First-principles data

[r2SCAN+rVV10] CrSbSe3 [P21/m], at 300 K: median phonon group velocity (heat-carrying modes, κ_max direction) = 1.6 km s⁻¹, median relaxation time of heat-carrying phonons along the highest-κ direction = 22 ps